## Mn$_{2}$Ga$_{3}$ [P4/m], spin-unpolarized
r2SCAN results
DOS within ~0.4 eV of E$_{F}$: 0.923 states/eV per atom
energy relative to the FM-initialized state: 1018 meV per Mn atom

## Zr$_{3}$GeO$_{8}$ (101) [I-42m]/Ti (0001) [P6$_{3}$/mmc] stack
r²SCAN+rVV10 results
remark: this method missed its lab check
out-of-plane high-frequency dielectric constant of the film: 4.88

## Sc$_{4}$Zr$_{2}$Al$_{2}$ON [I4/mmm], at the lattice parameters of Sc$_{4}$Zr$_{2}$In$_{2}$ON
r2SCAN results
lowest ω$_{opt}$(Γ) (< 0 if imaginary): 83.00 cm⁻¹

## C$_{9}$H$_{6}$O$_{8}$Pb$_{2}$ [P-1]
r²SCAN+rVV10 results
pressure coefficient of the band gap dE_g/dP: -156 meV/GPa
calculated dE_g/d ln V: 4.06 eV
calculated change in the smallest direct energy gap per unit volumetric strain: 4.06 eV
bulk modulus under hydrostatic loading: 26.0 GPa

## Yb$_{4}$Sb$_{2}$O [I4/mmm], at the lattice parameters of Eu$_{4}$Sb$_{2}$O
PBEsol results
mean nearest-neighbor separation: 2.703 Å
average distance from the Yb site to its first coordination shell: 2.456 Å

## NbMnSi [P4/nmm]
r2SCAN results
unscreened plasma energy of the conduction electrons: 3.75 eV
lowest bare plasma energy over all polarisations: 3.67 eV
lowest plasmon energy ħω_pl: 19.99 eV
α$_{s}$ (opaque sample): 43 %
visible light transmittance of a 10 nm film: 21 %
spectral width of the indefinite-permittivity range: 0.00 eV

## La$_{4}$Ni$_{3}$FeO$_{12}$ [P-1]
r²SCAN+U results
saturation magnetization: 0.40 T
spin polarization P at the Fermi energy: 100 %

## CuNbO$_{3}$ [C2/m]
r2SCAN results
formation enthalpy: -2.15 eV/atom

## FeCuZn4 [Cmmm]
r2SCAN results
local magnetic moment on Fe: 2.61 Bohr magnetons

## SrEuO(BO$_{3}$) [Pnma]
r2SCAN results
saturation magnetization: 0.70 T

## SrAg2Ga [R-3m], +0.8% uniaxial strain along [1-100]
HSE06 results
lowest ω$_{opt}$(Γ) (< 0 if imaginary): 43.82 cm⁻¹

## SnO$_{2}$ (100) [P4$_{2}$/mnm]/Ga$_{2}$O$_{3}$ (10-11) [R-3c] stack
r²SCAN+rVV10 results
work of separation (WoS): 1.64 J/m^2
shortest distance across the interface: 1.88 Å
interface dipole potential step ΔV: 0.30 eV

## Mn$_{2}$NiAl [I-4m2]
r2SCAN results
density: 6.42 g/cc

## K$_{2}$Zn$_{3}$SiAs$_{4}$ [C222], temperature: 300, grain: 50, mass of: K, mass: 4.0
Boltzmann equation in r²SCAN, with K's mass set to 4 results
off-diagonal share of the phonon thermal conductivity at 300 K from r2SCAN Boltzmann transport with one atomic species assigned a different mass: 9.75 %
four-phonon contribution to the total scattering rate of heat-carrying phonons at 300 K with one element's mass modified (BTE, r2SCAN): 9.0 %
mean free path above which phonons carry half of the heat at 300 K (Boltzmann transport equation, r²SCAN, altered mass for one element): 15.0 nm
κ$_{L}$ along a at 300 K (BTE, r2SCAN, one element's mass modified): 2.70 W/(m·K)
κ$_{L}$ along b at 300 K (r2SCAN, phonon BTE, modified mass for one element): 1.02 W/(m·K)
r²SCAN Boltzmann transport lattice thermal conductivity κ$_{lat}$ along c at 300 K with an artificial mass for one element: 2.74 W/(m·K)

## HgMg3Se4 [P-43m]
optB86b-vdW results
lowest ω$_{opt}$(Γ) (< 0 if imaginary): 36.18 cm⁻¹

## Zn$_{8}$TeSe$_{2}$S$_{5}$ [P-42m]
r2SCAN results
modulus of rigidity (G): 32 GPa
modulus of elasticity in tension: 84 GPa

## amorphous Fe74Zr13Si7Co6
r2SCAN results
remark: a learned potential made the glass
density: 7.349 g/cc
mean coordination number: 12.55
mean bond length ⟨d⟩: 2.657 Å
E$_{form}$: -0.008 eV/atom

## AlRhO$_{3}$ [P6$_{3}$/mmc], electrons in the conduction band
HSE06 with spin–orbit coupling results
thermopower S with 1e+18 carriers/cm³ at 900 K: -811 uV/K
thermopower S with 1e+19 carriers/cm³ at 900 K: -613 uV/K
thermopower S with 1e+20 carriers/cm³ at 900 K: -415 uV/K
thermopower S with 1e+21 carriers/cm³ at 900 K: -222 uV/K

## BaGd$_{2}$Se$_{4}$ [Pnma]
r2SCAN results
remark: the magnetic order is undecided
largest atomic magnetic moment: 6.99 Bohr magnetons
saturation magnetization: 0.00 T
E(lowest non-FM order) − E(FM): -1 meV per magnetic atom

## AlB$_{2}$ [P6/mmm], ε_[0001] = -0.5%, uniaxial
r2SCAN results
cell parameter a: 2.994 Å
unit cell dimension c: 3.245 Å
density: 3.204 g/cc
mean nearest-neighbor separation: 1.942 Å
distance from boron to the closest atom in its first coordination shell: 1.728 Å
maximum first-shell bond length around boron: 1.728 Å
lab value: unstrained AlB2 (AlB2 type, P6/mmm): a = 3.01, c = 3.26 Å; unstrained AlB2 (P6/mmm): density = 3.16 g/cm³

## SrMoNiP$_{2}$ [I-4m2], V$_{Sr}^{0}$, pure-element reservoirs, 25-atom supercell
PBEsol results
formation energy E$_{f}$: 2.97 eV

## LaMg$_{8}$ [I4/mmm], (001)-oriented surface
r2SCAN results
surface energy per unit area: 0.81 J/m^2

## Fe$_{3}$Ir$_{2}$Pt [P4/mmm]
r²SCAN with spin–orbit coupling results
magnetic anisotropy constant K: -12.6 MJ/m³
magnetic anisotropy energy (MAE): -2.1 meV per magnetic atom

## tetragonal SiS$_{2}$, In$_{Si}$, site fraction 1/16
DD-r²SCANH results
net magnetic moment of the simulation cell (spin only): 1 Bohr magnetons
maximum local spin moment: 0.114 Bohr magnetons

## Fe$_{7}$Ni$_{3}$ [C2/m], (510)-oriented surface
r2SCAN results
surface energy per unit area: 2.29 J/m^2

## CsNaZnCl$_{4}$ [P2$_{1}$/m]
r²SCAN+rVV10 results
conduction-band effective mass: 0.44 m0

## CeTa$_{3}$S$_{6}$ [P6$_{3}$22]
r2SCAN results
remark: the magnetic order is undecided
largest atomic magnetic moment: 1.01 Bohr magnetons
saturation magnetization: 0.00 T

## BaCa$_{4}$Te$_{5}$ [C2/m]
HSE06 with spin–orbit coupling results
undoped electrical conductivity over relaxation time along the best-conducting direction at 900 K: 4.5e-05 ×10¹⁸ per Ω m s
undoped electrical conductivity over relaxation time along the second principal axis at 900 K: 4.5e-05 ×10¹⁸ per Ω m s
smallest eigenvalue of the σ/τ tensor at zero doping and 900 K: 4.3e-05 ×10¹⁸ per Ω m s

## Zr$_{5}$S$_{2}$ [C2/c]
r2SCAN results
⟨q$_{Bader}$⟩(Zr): 0.71 e
⟨q$_{Bader}$⟩(S): -1.78 e

## Li$_{2}$V$_{2}$O$_{3}$(PO$_{4}$)$_{2}$ [P2$_{1}$2$_{1}$2]
r2SCAN results
V$_{zz}$ at the Li nucleus: -0.23 ×10²¹ V/m²
electric field gradient asymmetry η at the lithium nucleus: 0.05
size of the Li NMR quadrupolar coupling C$_{Q}$: 0.221 MHz
highest ν$_{NQR}$(Li): 0.110 MHz
V$_{zz}$ at the V nucleus: -3.18 ×10²¹ V/m²
electric field gradient asymmetry η at the vanadium nucleus: 0.79

## Li$_{2}$HfO$_{3}$ [C2/c]
r2SCAN results
net magnetic moment μ: 0.00 μB/atom

## CaMgS2 [P4/mmm]
PBEsol results
calculated direct band gap: 2.284 eV